DFT results

[the RPA on formation and cohesion (on r2SCAN's orbitals)] Zr-Ni-Ir compound ZrNiIr (space group Imma, no. 74): atomisation energy per atom within the random phase approximation (RPA) = 6.45 eV/atom
[the RPA on formation and cohesion (on r2SCAN's orbitals)] C11b PdTi2: atomisation energy per atom within the random phase approximation (RPA) = 4.71 eV/atom